Computed values

We ran PET-OMat-S (machine-learned potential) on ScZrRuCo (space group F-43m, #216) and found that its conventional cell volume (Z = 4) is 262.9 Å³ and its volume per atom is 16.43 Å³.

When dolerophanite (copper oxysulfate) is calculated with rev-vdW-DF2, the conventional cell volume is 386.9 Å³, the number of atoms in the cell is 32 and the volume per atom is 12.09 Å³.

We ran r2SCAN on Bi3(Se2O5)(SeO3)3F (space group P21, #4) and found that its conventional cell volume (46 atoms) is 751.2 Å³.

We ran PET-OMAD-S (machine-learned potential) on InAlN2 (space group Cm, #8) and found that its conventional cell volume is 306.9 Å³ and its number of formula units Z is 6.

When Hf2NbO6 (space group P21/c, #14) is calculated with r2SCAN, the conventional cell volume is 437.4 Å³ and the number of formula units Z is 4.

We ran LDA on In2Al5As6P (space group R3m, #160) and found that its conventional cell volume (hexagonal axes) is 982.5 Å³, its number of formula units Z is 3 and its volume per atom is 23.39 Å³.

We ran r2SCAN on KScTe2 (space group Cmcm) and found that its conventional cell volume is 523.9 Å³ and its number of formula units Z is 4.

We ran PBE on MoCoNiSi6 (space group I4mm, #107) and found that its conventional cell volume (Z = 2) is 251.3 Å³ and its volume per atom is 13.96 Å³.